Computed values

r²SCAN+rVV10 predicts that As3 Sr2 in Pnna, orthorhombic has a states at the Fermi level of 0.25 per eV per atom.
r²SCAN predicts that Hf1 Sc2 Zr4 in R3m, rhombohedral has a states at the Fermi level of 0.97 per eV per atom.